Compound	Symmetry	Method	Remark	Result
Lu₂ZnC	P6₃/mmc, #194	DFT-HSE06	doubtful: it relaxed to a cell whose proportions differ from the given one's by over 8%	cell volume 162.3 Å³; number of formula units Z 2
BaYPd₂P₂	P3̄m1, #164	DFT (LDA)	-	unit-cell volume 122.2 Å³; number of atoms in the cell 6